r2SCAN run on NaBa3O2 (sodium barium oxide) (#59) finished: formation enthalpy = -1.80 eV per atom
r2SCAN run on Nb5InC2 (Immm) finished: formation enthalpy = -0.30 eV per atom
r2SCAN run on MgAg2Sn intermetallic (#123) finished: formation enthalpy = -0.08 eV per atom
RPA@r2SCAN run on Sc2Au intermetallic (#139) finished: formation enthalpy = -0.49 eV per atom